1. CoIn5 in #140: r²SCAN Fermi-level DOS projected onto Co 3d orbitals (per eV per Co atom) 1.02, Fermi-level DOS projected onto In 5s orbitals (per eV per In atom) 0.089, Fermi-level DOS projected onto In 5p orbitals (per eV per In atom) 0.26